| crystal | symmetry | system | method | remark | result |
|---|---|---|---|---|---|
| LaInAlSn | Pmmm | - | SCAN+rVV10 | doubtful: it includes the strain energy of another functional's geometry | E$_{form}$ -0.54 eV per atom |
| CaBi$_{2}$O$_{4}$ | C2/c | O-site Cl, 8f lattice site located at 0.1, 0.06, 0.28 | r2SCAN with HSE06 band edges | - | (-1/+1) level relative to the valence band maximum 3.03 eV; (-1/+1) level's depth below the conduction band minimum 0.64 eV |
| Hg4BeSe5 | I-4 | interstitial Hg | DD-RSH-CAM | further charges may be stable | (+1/+2) level relative to the valence band maximum 0.77 eV; (+1/+2) level's depth below the conduction band minimum 0.00 eV; (0/+1) level relative to the valence band maximum 0.77 eV; (0/+1) level's depth below the conduction band minimum 0.00 eV |
| SrHfPb$_{2}$O$_{6}$ | F$\bar{4}$3m | - | MACE-MPA-0 (machine-learned potential) | without LO-TO splitting | maximum zone-center phonon frequency (no LO-TO splitting) 763 cm^-1 |
| Y$_{2}$AlMoO$_{6}$ | P2$_{1}$/c | - | HSE06, on the structure from r2SCAN+U | - | electronic dielectric constant 4.28 |
| Cu2B2SeS3 | C2 | S vacancy, site 4c at 0.25 0.77 0.31 | r2SCAN with HSE06 band edges | further charges may be stable | PL FWHM (300 K, hole capture, initial charge -1) 0.23 eV |
| Sn2MnNaCl8 | P2/m, no. 10 | - | r2SCAN+U+rVV10 | - | Fermi-level density of states g(E$_{F}$) in the presence of SOC 0.28 per eV per atom |
| RhCu5Au6 | Immm | - | DFT-r2SCAN | - | average partial charge on rhodium by Bader partitioning 0.00 e; average partial charge on copper by Bader partitioning 0.38 e; average partial charge on gold by Bader partitioning -0.31 e |
| LaYAuZn | F$\bar{4}$3m | - | PET-MAD-S 1.6 (machine-learned potential) | - | longitudinal acoustic velocity (polycrystalline average) 3.276 km/s; v$_{t}$ (polycrystal) 1.519 km/s; θ$_{D}$^el 175.3 K |
| RbGdTeSe | R3m | - | r2SCAN+rVV10 | - | V$_{zz}$ at the Rb nucleus -4.16 ×10²¹ V/m²; EFG asymmetry parameter η at the Rb site 0.00; magnitude of the Rb quadrupole coupling constant 13.4 MHz; position of the highest-frequency peak in the rubidium NQR spectrum 6.71 MHz; V$_{zz}$ at the Gd nucleus 2.52 ×10²¹ V/m²; EFG asymmetry parameter η at the Gd site 0.02 |
| Mn$_{5}$Si$_{3}$ | Cmmm | - | DFT-r2SCAN | - | ρλ along the worst axis 31.1 ×10⁻¹⁶ Ω m² |
| CdHgZnS$_{3}$ | Pmm2 | Zn-site In (site 2 of 2), 1 in every 4 substituted | PET-OMat-S (machine-learned potential) | - | substitution energy E$_{sub}$ 0.65 eV |